DFT results

According to r²SCAN+rVV10, the rubidium beryllium indium chloride RbBe2InCl6 [C2/c] has an energy above hull of 73 meV/atom, a cohesive energy of 3.57 eV/atom and a density of 2.58 g/cm³.
At the r2SCAN meta-GGA level, ordered Sr0.5Ca0.5Ge2 [F-43m] shows an electron effective mass of 0.12 m_e.
According to r²SCAN with HSE06 band edges, Ti_Al in α-CaAlF5 has a zero phonon line (hole capture at charge 0) of 4.92 eV, a relaxation energy (hole capture at charge 0) of 1.69 eV, a mean phonon energy (hole capture at charge 0) of 71 meV, a lower bound on the Huang Rhys factor (hole capture at charge 0) of 23.9 and an emission peak if radiative (hole capture at charge 0) of 3.23 eV.
At the r2SCAN meta-GGA level, the vanadium chromium silicide VCr2Si6 [C222] shows a resistivity times mean free path along worst axis of 62.8 ×10⁻¹⁶ Ω m² and a spin polarisation of current of -93 %.
At the r²SCAN+U ΔSCF, scaled to measurement level, Al9 Gd4 Lu2 N1 O23 Si1 [C2] shows an estimated energy of Ce³⁺'s lowest 4f-5d absorption of 2.10 eV.
At the r2SCAN meta-GGA level, CaBiO3 [P21/c] shows an energy above hull of 20 meV/atom, a cohesive energy of 4.57 eV/atom, a density of 6.87 g/cm³ and a formation energy with spin-orbit coupling of -1.899 eV/atom.
At the r²SCAN with the coupling to phonons level, C1 N2 O1 Sc4 [R-3m] (spin-orbit: if heavy) shows a Sommerfeld coefficient γ in r2SCAN, with any correction for spin-orbit coupling of 3.74 mJ/(mol K²).
At the r²SCAN+rVV10 level, the cesium silver hafnium selenide CsAgHfSe3 [P21/m] shows a volume of 28.1 Å³/atom.
At the r2SCAN meta-GGA level, LaPdPt2Al2 [P-3m1] shows a permittivity at 633 nm (ε1) of -5.3 and a permittivity at 633 nm (ε2) of 20.
At the r²SCAN+rVV10 level, Ac(100) [Fm-3m] on a MgBe2N2(10-11) [P-3m1] substrate (remark: this method failed a lab check: work of separation) shows a work of separation of 0.582 J/m².
According to r2SCAN meta-GGA, the Y-Pd-Sn compound YPd4Sn6 [I-42m] has a formation energy of -0.45 eV/atom.
According to HSE06+SOC, holes in Ba1 O6 Pt1 Te1 [P312] (remark: The holes are so heavy that they may hop rather than move in bands, which the calculation assumes) has a Seebeck coefficient at 600 K (doping 1e+18 per cm³) of 789 μV/K, a Seebeck coefficient at 600 K (doping 1e+19 per cm³) of 591 μV/K, a Seebeck coefficient at 600 K (doping 1e+20 per cm³) of 393 μV/K and a Seebeck coefficient at 600 K (doping 1e+21 per cm³) of 203 μV/K.
According to r²SCAN+rVV10, a vertical PtSSe/MoxW1−xSe2 (x = 0.25) heterostructure of monolayers has a binding energy of 16.00 meV/Å², a spacing of 3.551 Å and an interface dipole of 0.046 eV.
According to EAM (force field), the W-Ag-Au compound W10AgAu [C2/m] has a lowest optical phonon at the zone centre (negative if imaginary) of 78.31 cm⁻¹.
At the r2SCAN meta-GGA level, the La-Ni-Sn compound La12Ni6Sn [Im-3] shows an electrons outside the atoms per formula unit of 0.49.
At the r2SCAN meta-GGA level, LaBiO3 [C2/c] shows a mean Bader charge (La) of 2.17 e, a mean Bader charge (Bi) of 1.76 e and a mean Bader charge (O) of -1.31 e.